First-principles data

Calculations on Dy4Te3S4 (space group C2/m) with the Bethe-Salpeter equation for an X-ray absorption spectrum (on r2SCAN's bands) (remark: at one of S's 2 sites) yield a BSE absorption cross-section at the first S K-edge peak of 0.24 Mb.